trigonal Hf2VSe4Te2 (P3m1) by rev-vdW-DF2 (remark: another spin order may be lower) → total moment μ_tot 0.94 μB per formula unit
MnGa2 (I4/mmm) by PBEsol → total moment μ_tot 0.97 μB per formula unit
hexagonal Ti4AgC3 (titanium silver carbide) (P63/mmc) by r2SCAN → total moment μ_tot 0.25 μB per formula unit
MnCoAs (P4/nmm) by r2SCAN → total moment μ_tot 0.00 μB per formula unit